With DFT (PBEsol), we obtain for monoclinic Al$_{4}$GaSb$_{2}$N$_{3}$ (C2, #5) a unit cell volume (Z = 2) of 324.4 Å³. With DFT (r2SCAN), we obtain for orthorhombic Pb$_{2}$Mg$_{2}$SeTe$_{3}$ (Fmm2, #42) a unit cell volume (32 atoms) of 1220 Å³ and a volume per atom of 38.13 Å³. Calculations on monoclinic CdPb$_{2}$O$_{2}$I$_{2}$ (C2/m, #12) with rVV10 yield a unit cell volume (Z = 2) of 368.7 Å³ and a volume per atom of 26.33 Å³. Calculations on 1T-CrTe2 (P-3m1) with r2SCAN+rVV10 yield a unit cell volume of 77.99 Å³ and a number of formula units Z of 1. Calculations on Y2MoO6 (C2/c) with DFT (r2SCAN) yield a unit cell volume of 918.0 Å³ and a number of atoms in the cell of 72. Calculations on wolframite-type NbScO$_{4}$ (P2/c, #13) with DFT (r2SCAN) yield a unit cell volume (12 atoms) of 139.7 Å³. With DFT (r2SCAN), we obtain for orthorhombic Ti$_{6}$Ge$_{3}$As$_{2}$ (Ibam, #72) a unit cell volume (44 atoms) of 691.2 Å³ and a volume per atom of 15.71 Å³. With DFT (r2SCAN), we obtain for hexagonal AuSrAs (P6$_{3}$/mmc, #194) a unit cell volume of 148.6 Å³ and a number of atoms in the cell of 6. Calculations on rock-salt GeSe (Fm-3m, #225) with DFT (PBE) yield a unit cell volume of 181.7 Å³ and a number of formula units Z of 4. With DFT (LDA), we obtain for orthorhombic LaCa$_{2}$Se$_{3}$ (Immm, #71) a unit cell volume of 304.3 Å³ and a number of formula units Z of 2. With DFT (PBEsol), we obtain for Sc6Zn6SnPb2 (C2/m) a unit cell volume of 573.3 Å³ and a number of formula units Z of 2. With vdW-DF3-opt2, we obtain for monoclinic LaPO$_{4}$ a unit cell volume of 306.2 Å³ and a number of atoms in the cell of 24. Calculations on cubic Nb$_{31}$RhN$_{32}$ (Pm-3m, #221) with DFT (r2SCAN) yield a unit cell volume (64 atoms) of 686.1 Å³ and a volume per atom of 10.72 Å³. With DFT (r2SCAN), we obtain for orthorhombic Sc$_{3}$CO$_{2}$ (Immm, #71) a unit cell volume (12 atoms) of 138.7 Å³. Calculations on LiNbO3-type SnZnO$_{3}$ (R3c, #161) with MACE-MPA-0 (machine-learned potential) yield a unit cell volume (hexagonal axes, 30 atoms) of 351.2 Å³. Calculations on tetragonal CuNiZrSi$_{2}$ (I-4m2, #119) with HISS yield a unit cell volume of 137.1 Å³, a number of formula units Z of 2 and a volume per atom of 13.71 Å³. With DFT (r2SCAN), we obtain for orthorhombic Bi$_{13}$Ta$_{3}$H$_{4}$ (Pmma, #51) a unit cell volume (Z = 2) of 1047 Å³. With MACE-MPA-0 (machine-learned potential), we obtain for wurtzite GaAs (P63mc) a unit cell volume (4 atoms) of 94.81 Å³ and a volume per atom of 23.70 Å³. Calculations on monoclinic TiTl$_{2}$Cl$_{2}$F$_{4}$ (C2/m, #12) with DFT (r2SCAN) yield a unit cell volume (18 atoms) of 367.7 Å³. With PBE+D3(BJ), we obtain for cubic HgCdCs$_{2}$Br$_{6}$ (Fm-3m, #225) a unit cell volume of 1388 Å³ and a number of formula units Z of 4. With DFT (r2SCAN), we obtain for BeMgCd2Te4 (P-42m) a unit cell volume (8 atoms) of 250.8 Å³ and a volume per atom of 31.35 Å³. With hybrid DFT (HSE06), we obtain for rhombohedral SnPb$_{4}$STe$_{4}$ (R-3m, #166) a unit cell volume (hexagonal axes) of 970.2 Å³, a number of formula units Z of 3 and a volume per atom of 32.34 Å³. With DFT (PBEsol), we obtain for cubic antiperovskite Sr$_{3}$NBi a unit cell volume of 138.9 Å³ and a number of formula units Z of 1. Calculations on tetragonal InBAl$_{2}$Sb$_{4}$ (I-4, #82) with DFT (r2SCAN) yield a unit cell volume of 440.1 Å³, a number of atoms in the cell of 16 and a volume per atom of 27.50 Å³.